Simulation summary

When BaAlP2O8 [P-3m1] is calculated with DFT-PBEsol, the cell volume V is 161.2 Å³ and the number of atoms in the cell is 12.
We ran DFT (r2SCAN) on BaCaSn [P-62m] and found that its cell volume (Z = 3) is 344.4 Å³.
We ran DFT (r2SCAN) on Bi15V16SbO64 [I-4m2] and found that its unit cell volume is 2740 Å³ and its number of atoms in the cell is 192.
We ran SevenNet-l3i5 (machine-learned potential) on MnP (manganese phosphide) [Pnma] and found that its conventional cell volume (Z = 4) is 95.61 Å³ and its volume per atom is 11.95 Å³.
We ran r2SCAN+U on Mn2O(PO4) [C2/c] and found that its unit-cell volume (32 atoms) is 362.6 Å³.
When VNi5 [P-1] is calculated with DFT (r2SCAN), the cell volume is 64.17 Å³ and the number of formula units Z is 1.
When Sr4PbTe3Se2 [Cm] is calculated with SevenNet-l3i5 (machine-learned potential), the unit cell volume (Z = 2) is 703.5 Å³.
When Co2C (dicobalt carbide) [Pnnm] is calculated with PET-OMat-S (machine-learned potential), the unit cell volume is 54.79 Å³, the number of formula units Z is 2 and the volume per atom is 9.131 Å³.
When Al (aluminum) [Fm-3m] is calculated with LAK, the cell volume V (4 atoms) is 63.16 Å³.
We ran PET-OMAD-S (machine-learned potential) on BeZnGe2N4 [I-4] and found that its conventional cell volume is 163.5 Å³ and its number of atoms in the cell is 16.
When ErRu2GeC [Cmcm] is calculated with DFT-PBEsol, the unit cell volume (Z = 4) is 304.1 Å³.
We ran PET-MAD-S 1.6+D3(BJ) (machine-learned potential) on MgCdHg2Se4 [R3m] and found that its unit cell volume (hexagonal axes) is 676.5 Å³ and its number of formula units Z is 3.
We ran hybrid DFT (HSE06) on LaGa2 [I41/amd] and found that its cell volume is 286.6 Å³ and its number of formula units Z is 4.
When delafossite copper indium oxide [R-3m] is calculated with r2SCAN+rVV10, the unit cell volume (hexagonal axes, 12 atoms) is 162.6 Å³ and the volume per atom is 13.55 Å³.
We ran rigid-ion Morse (force field) on Ba4Ti3O10 [Cmce] (remark: doubtful) and found that its conventional cell volume (68 atoms) is 942.2 Å³ and its volume per atom is 13.86 Å³.
When LiMnCrF6 [P2/c] is calculated with DFT-PBE, the unit cell volume is 264.8 Å³ and the number of formula units Z is 2.